At the vdW-DF-cx level, AlZn3 (P-1, No. 2) (remark: doubtful: it relaxed to a cell whose proportions differ from the given one's by over 8%) shows a cell volume (4 atoms) of 58.71 Å³.